Computed values

DFT-r2SCAN predicts that the (101̄4) surface plane of AgTi₂(PO₄)₃ (silver titanium phosphate) [R3̄c] (O termination above TiO) has a filled surface states above valence top of 0.42 eV, an empty surface states below conduction bottom of 0.12 eV and a tensile surface stress averaged over directions of 0.4 N/m.

r2SCAN+rVV10 gives K₂TlInI₄ [P2/m] a field gradient Vzz (Tl) of -0.191 ×10²¹ V/m², a field gradient's asymmetry (Tl) of 0.19, a field gradient Vzz (In) of -0.075 ×10²¹ V/m², a field gradient's asymmetry (In) of 0.41, a quadrupole coupling size (In) of 1.41 MHz and a highest NQR line (In) of 0.231 MHz.

DFT-r2SCAN predicts that TlV₃O₆(SeO₃)₂ [P6₃] has a largest longitudinal e of 0.24 C/m², a largest longitudinal d of 6.7 pC/N, a largest shear d of 5.0 pC/N, a size of hydrostatic d of 7.9 pC/N, a largest longitudinal g of 84.2 mV m/N and a largest shear thickness coupling k2 of 0.6 %.

r2SCAN with HSE06 band edges gives the point defect V_Ge in Ca₂Ge (dicalcium germanide) [Pnma] (at the chemical potential limit most favorable to the defect) (remark: further charges may be stable) a formation energy with Fermi level at valence band top (charge +3) of 0.40 eV, a formation energy with Fermi level at valence band top (charge +2) of 0.03 eV, a formation energy with Fermi level at valence band top (charge +1) of 0.38 eV and a formation energy with Fermi level at valence band top (charge 0) of 0.96 eV.

DFT (LDA) predicts that Cs2NaZnF6 [Fm-3m] (at 4 GPa) (remark: doubtful: the average over energy may be far from the value at the Fermi level itself, and can even change the other way) has a density of states within about 0.2 eV of the Fermi level of 0.980 states/eV per atom.

DFT-r2SCAN predicts that Zr₂V₃Fe [R3̄m] has a nearest neighbours (V–Fe) of 2.52 Å and a nearest neighbours (Zr–V) of 2.93 Å.

DFT-r2SCAN predicts that LaZn₂PN₄ [I4̄2m] has a shear modulus of 80 GPa and a Young's modulus of 206 GPa.

DFT-r2SCAN predicts that MgZrAu4 [Cmmm] has an elastic constant (C11) of 240 GPa, an elastic constant (C12) of 106 GPa, an elastic constant (C13) of 54.3 GPa, an elastic constant (C22) of 240 GPa, an elastic constant (C23) of 106 GPa and an elastic constant (C33) of 228 GPa.

DFT-r2SCAN gives CrRuRhSi [F4̄3m] a nearest neighbours (Cr–Rh) of 2.56 Å, a nearest neighbours (Cr–Ru) of 2.56 Å and a nearest neighbours (Ru–Si) of 2.56 Å.

DFT-r2SCAN predicts that Ce₆Mg₂₃Ge [Fm3̄m] (remark: metallic, and in good metals electrons carry most of the heat) has a bulk over shear modulus of 1.75, a longitudinal sound speed of 4.67 km/s, a transverse sound speed of 2.66 km/s, a mean sound speed of 2.95 km/s, a Debye temperature of 297 K and a minimum lattice thermal conductivity of 0.64 W/(m K).

r2SCAN with HSE06 band edges predicts that the point defect O_As in chalcopyrite zinc silicon arsenide has a zero phonon line (electron capture at charge 0) of 1.03 eV, a relaxation energy (electron capture at charge 0) of 1.07 eV, a mean phonon energy (electron capture at charge 0) of 16 meV, a lower bound on the Huang Rhys factor (electron capture at charge 0) of 66.9 and a classical barrier to nonradiative capture (electron capture at charge 0) of 0.00 eV.

MACE-MPA-0+D3(BJ) (machine-learned potential) predicts that In₂AlBAs₄ [Amm2] (biaxially strained by +1.5% in the (001) plane) (remark: without LO-TO splitting) has a top optical phonon of 395 cm⁻¹.

r2SCAN+rVV10 with HSE06 band edges gives Cmc21 Si2N2O(110) on Cmcm DyCl3(010) (remark: 4f levels left out) a valence offset (film less substrate) of 1.48 eV and a conduction offset (film less substrate) of 3.34 eV.

HSE06 + spin-orbit coupling gives mobile electrons in SnS (tin monosulfide) [Cmc2₁] a highest power factor over relaxation time (with a coefficient of at least 100 microvolt per K, 300 K) of 5.9 ×10¹⁰ W/(m K² s) and a highest power factor over relaxation time (with a coefficient of at least 100 microvolt per K, 600 K) of 47 ×10¹⁰ W/(m K² s).

DFT-HSE06 gives a neutral Ga vacancy in Zr3GaO [Cmcm] (30-atom cell) a density of states within about 0.4 eV of the Fermi level of 0.464 states/eV per atom.

DFT-r2SCAN gives CaSn(PO4)2 [P-3] a nearest neighbours (P–O) of 1.50 Å, a nearest neighbours (Sn–O) of 2.03 Å and a nearest neighbours (Ca–O) of 2.74 Å.